Fr2Ni2Br3Cl3 (space group R-3m)
functional: HSE06
largest spin moment on one atom: 1.745 μB